First-principles data

## Cd2Sn2AsP3 (space group C2, monoclinic), temperature: 300, mass of: Cd, mass: 65.4
Boltzmann equation in r²SCAN, with Cd's mass set to 65.4 results
share of κ_lat due to interband phonon tunnelling at room temperature (r2SCAN, Boltzmann equation, mass substitution on one element): 0.49 %
four-phonon scattering fraction for heat-carrying modes at room temperature from the Boltzmann transport equation with r2SCAN and an altered atomic mass for one element: 14.3 %
mean free path above which phonons carry half of the heat at room temperature (Boltzmann transport equation, r²SCAN, altered mass for one element): 363.2 nm
κL along a at room temperature (BTE, r2SCAN, one element's mass modified): 16.00 W/m-K
b-axis lattice thermal conductivity at room temperature (BTE, r2SCAN) with the atomic mass of one element changed: 14.19 W/m-K
phonon thermal conductivity in the c direction at room temperature from the BTE with r2SCAN force constants and one element assigned a different mass: 15.86 W/m-K

## half-Heusler YNiBi (space group F-43m), temperature: 300, mass of: Bi, mass: 121.8
Boltzmann equation in r²SCAN, with Bi's mass set to 121.8 results
share of κ_lat due to interband phonon tunnelling at room temperature (r2SCAN, Boltzmann equation, mass substitution on one element): 1.05 %
four-phonon scattering fraction for heat-carrying modes at room temperature from the Boltzmann transport equation with r2SCAN and an altered atomic mass for one element: 12.3 %
mean free path above which phonons carry half of the heat at room temperature (Boltzmann transport equation, r²SCAN, altered mass for one element): 26.5 nm
κL along a at room temperature (BTE, r2SCAN, one element's mass modified): 10.35 W/m-K
b-axis lattice thermal conductivity at room temperature (BTE, r2SCAN) with the atomic mass of one element changed: 10.35 W/m-K
phonon thermal conductivity in the c direction at room temperature from the BTE with r2SCAN force constants and one element assigned a different mass: 10.35 W/m-K

## pyrite-type MgTe2 (space group Pa-3), temperature: 300, mass of: Mg, mass: 60.0
Boltzmann equation in r²SCAN+rVV10, with Mg's mass set to 60 results
share of κ_lat due to interband phonon tunnelling at room temperature (r2SCAN, Boltzmann equation, mass substitution on one element): 4.00 %
four-phonon scattering fraction for heat-carrying modes at room temperature from the Boltzmann transport equation with r2SCAN and an altered atomic mass for one element: 6.9 %
mean free path above which phonons carry half of the heat at room temperature (Boltzmann transport equation, r²SCAN, altered mass for one element): 42.2 nm
κL along a at room temperature (BTE, r2SCAN, one element's mass modified): 2.79 W/m-K
b-axis lattice thermal conductivity at room temperature (BTE, r2SCAN) with the atomic mass of one element changed: 2.79 W/m-K
phonon thermal conductivity in the c direction at room temperature from the BTE with r2SCAN force constants and one element assigned a different mass: 2.79 W/m-K

## CdInSbTe (space group R3m, rhombohedral), temperature: 300, mass of: Cd, mass: 300.0
Boltzmann equation in r²SCAN+rVV10, with Cd's mass set to 300 results
share of κ_lat due to interband phonon tunnelling at room temperature (r2SCAN, Boltzmann equation, mass substitution on one element): 0.79 %
four-phonon scattering fraction for heat-carrying modes at room temperature from the Boltzmann transport equation with r2SCAN and an altered atomic mass for one element: 26.3 %
mean free path above which phonons carry half of the heat at room temperature (Boltzmann transport equation, r²SCAN, altered mass for one element): 75.1 nm
κL along a at room temperature (BTE, r2SCAN, one element's mass modified): 4.61 W/m-K
b-axis lattice thermal conductivity at room temperature (BTE, r2SCAN) with the atomic mass of one element changed: 4.61 W/m-K
phonon thermal conductivity in the c direction at room temperature from the BTE with r2SCAN force constants and one element assigned a different mass: 3.36 W/m-K

## ZnSb2 (space group P41212, tetragonal), temperature: 300, mass of: Zn, mass: 200.0
Boltzmann equation in r²SCAN, with Zn's mass set to 200 results
share of κ_lat due to interband phonon tunnelling at room temperature (r2SCAN, Boltzmann equation, mass substitution on one element): 1.75 %
four-phonon scattering fraction for heat-carrying modes at room temperature from the Boltzmann transport equation with r2SCAN and an altered atomic mass for one element: 8.5 %
mean free path above which phonons carry half of the heat at room temperature (Boltzmann transport equation, r²SCAN, altered mass for one element): 346.2 nm
κL along a at room temperature (BTE, r2SCAN, one element's mass modified): 4.97 W/m-K
b-axis lattice thermal conductivity at room temperature (BTE, r2SCAN) with the atomic mass of one element changed: 4.97 W/m-K
phonon thermal conductivity in the c direction at room temperature from the BTE with r2SCAN force constants and one element assigned a different mass: 4.58 W/m-K